Calculated properties

PBEsol run on Ti2PbMgO6 (Pmm2, no. 25) finished: cell volume = 126.7 Å³, number of atoms in the cell = 10
r2SCAN run on W3Ag (Cmmm) finished: unit cell volume (Z = 2) = 129.4 Å³
r2SCAN run on MgLi2Br2Cl2 (Cmmm, no. 65) finished: conventional cell volume = 301.1 Å³, number of atoms in the cell = 14, volume per atom = 21.51 Å³
r2SCAN run on K3O2H (R3c, no. 161) finished: unit-cell volume (hexagonal axes) = 641.9 Å³, number of atoms in the cell = 36, volume per atom = 17.83 Å³
r2SCAN+rVV10 run on Cd2HgCl6 (C2/m, no. 12) finished: unit cell volume (Z = 2) = 448.2 Å³
r2SCAN run on BeS (R3m, no. 160) finished: unit cell volume (hexagonal axes, 156 atoms) = 2352 Å³
r2SCAN run on Ga2PdLaSi (I4mm, no. 107) finished: unit-cell volume (10 atoms) = 194.4 Å³
LAK run on CuCNTe (P63mc, no. 186) finished: unit cell volume (8 atoms) = 196.3 Å³